[r²SCAN+rVV10] CoSeBr [Pmmn]: volume of the conventional unit cell (6 atoms) = 125.6 Å³
[DFT-r2SCAN] YGa3Cu4O8 [C2/m]: cell volume V (Z = 2) = 386.0 Å³, volume per atom = 12.06 Å³